First-principles data

Within r2SCAN+rVV10, KNaZnTe2 (potassium sodium zinc telluride) (C2/c, monoclinic) is found to have an effective mass m_n* for electrons 11° away from the c axis of 0.26 m₀, an electron effective mass m* along a direction tilted 11° from the reciprocal axis a* of 0.28 m₀ and an effective electron mass in the b direction of 0.29 m₀.
C8H12N6O3 (P-1) was studied in r2SCAN+rVV10, where its electron mass parallel to the a-axis equals 1.6 m₀ and its m_e* at 4° from [01−1] equals 9.2 m₀.
Within r2SCAN+rVV10, CdC2H3PO3·H2O (Pmn21, orthorhombic) is found to have an electron mass parallel to the a-axis of 0.86 m₀, an electron effective mass along [001] of 1.1 m₀ and an effective electron mass in the b direction of 36 m₀.
Within r2SCAN+U, RbMoO(PO4)Cl (P4/nmm, tetragonal) is found to have a conduction-band effective mass parallel to the ab plane of 7.0 m₀.